{"formula": "tetragonal ZrIn₂SiTe", "sg": "#129", "xc": "r2SCAN+rVV10", "magnetic moment [μB/formula unit]": 0.00}
{"formula": "orthorhombic Co₂PtPdNi₄", "sg": "#25", "xc": "DFT (r2SCAN)", "remark": "another spin order may be lower", "total magnetic moment [μB per formula unit]": 7.80}
{"formula": "TiAlGe", "sg": "P-62m", "xc": "DFT (r2SCAN)", "remark": "another spin order may be lower", "net magnetic moment [μB per formula unit]": 0.54}
{"formula": "monoclinic Ca₂Ru₃B₅", "sg": "#5", "xc": "DFT (PBE)", "total magnetic moment per formula unit [μB]": 0.00}
{"formula": "orthorhombic TiWO₄", "sg": "#65", "xc": "r2SCAN+U", "magnetic moment per formula unit [μB]": 0.00}
{"formula": "monoclinic NaLiV₂Se₄", "sg": "#10", "xc": "PW91", "remark": "another spin order may be lower", "total magnetic moment per formula unit [μB]": 4.0}
{"formula": "orthorhombic Sr₂CuF₆", "sg": "#64", "xc": "r2SCAN+rVV10", "remark": "the magnetic order is undecided", "magnetic moment per formula unit [μB]": 1.00}
{"formula": "rhombohedral ScCrVO₇", "sg": "#146", "xc": "r2SCAN+U", "M_tot per f.u. [μ_B]": 0.00}
{"formula": "MoMnNi2", "sg": "Pmmm", "xc": "DFT (PBEsol)", "remark": "not the ground state", "net magnetic moment [μB per formula unit]": 0.00}
{"formula": "Al2RhSe5", "sg": "C2/m", "xc": "r2SCAN+rVV10", "magnetic moment [μB per formula unit]": 0.00}
{"formula": "pyrite-type PdF₂", "xc": "DFT (r2SCAN)", "magnetic moment [μB per formula unit]": 0.00}
{"formula": "CoPtNi2N", "sg": "P4/mmm", "xc": "DFT (r2SCAN)", "remark": "not the ground state; doubtful: the cell isn't fully relaxed", "total spin moment [μB/formula unit]": 0.12}